First-principles data

With DFT-r2SCAN, we obtain for Y₃Co₂Si₄ [C2/m, monoclinic] a nearest-neighbour Co–Si distance of 2.26 Å, a nearest-neighbour Y–Co distance of 2.90 Å and a nearest-neighbour Y–Si distance of 2.91 Å.

Calculations on Zn18Al11 [Cm] with DFT-r2SCAN yield a minimum Zn–Zn interatomic distance of 2.59 Å and a nearest-neighbour Zn–Al distance of 2.60 Å.

Calculations on ZrTaMn₄ [R3m, rhombohedral] with DFT-r2SCAN yield a minimum Mn–Mn interatomic distance of 2.49 Å, a nearest-neighbour Zr–Mn distance of 2.89 Å and a nearest-neighbour Ta–Mn distance of 2.90 Å.

With DFT-r2SCAN, we obtain for Co₃Ni [P2₁/m, monoclinic] a minimum Co–Co interatomic distance of 2.44 Å and a minimum Ni–Ni interatomic distance of 2.44 Å.

Calculations on LaMnRuC₂ [I-4m2, tetragonal] with DFT-r2SCAN yield a nearest-neighbour Mn–C distance of 2.07 Å, a nearest-neighbour Ru–C distance of 2.07 Å and a nearest-neighbour La–C distance of 3.04 Å.

With DFT-r2SCAN, we obtain for Cs₂ThMo₃O₁₂ [Pnnm, orthorhombic] a nearest-neighbour Mo–O distance of 1.71 Å, a nearest-neighbour Th–O distance of 2.32 Å and a nearest-neighbour Cs–O distance of 2.96 Å.

With r2SCAN+rVV10, we obtain for Ce₃IBr₇ [P3m1, trigonal] a nearest-neighbour Ce–Br distance of 2.95 Å and a nearest-neighbour Ce–I distance of 3.23 Å.

Calculations on RbAuUTeSe2 [Cmcm] with r2SCAN+rVV10 yield a nearest-neighbour Au–Se distance of 2.60 Å, a nearest-neighbour Au–Te distance of 2.76 Å, a nearest-neighbour U–Se distance of 2.88 Å and a nearest-neighbour Rb–Se distance of 3.49 Å.

Calculations on Bi4SbS7 [Cm] with r2SCAN+rVV10 yield a nearest-neighbour Sb–S distance of 2.55 Å and a nearest-neighbour Bi–S distance of 2.72 Å.

With DFT-r2SCAN, we obtain for CaAu₁₀In [Pmmm, orthorhombic] a minimum Au–Au interatomic distance of 2.71 Å, a nearest-neighbour Au–In distance of 3.03 Å and a nearest-neighbour Ca–Au distance of 3.19 Å.

With DFT-r2SCAN, we obtain for Sc₃MgN [Pm-3m, cubic] a nearest-neighbour Sc–N distance of 2.26 Å and a nearest-neighbour Sc–Mg distance of 3.19 Å.

With DFT-r2SCAN, we obtain for Nb₂VSn [Ama2, orthorhombic] a nearest-neighbour Nb–V distance of 2.58 Å, a minimum Nb–Nb interatomic distance of 2.60 Å and a nearest-neighbour V–Sn distance of 2.89 Å.